Computed values

orthorhombic tridymite (SiO2) in C222_1, no. 20; GGA-PBEsol; volume of the conventional unit cell: 366.1 Å³; number of atoms in the cell: 24
LiCoAs in P-62m, no. 189; r2SCAN meta-GGA; volume of the conventional unit cell: 119.1 Å³; number of atoms in the cell: 9
Mn3B in Cmcm, no. 63; GGA-PBE (remark: doubtful); volume of the conventional unit cell (Z = 4): 149.0 Å³
Pb(HF2)F3 in C2/c, no. 15; r2SCAN+rVV10; volume of the conventional unit cell (Z = 4): 346.1 Å³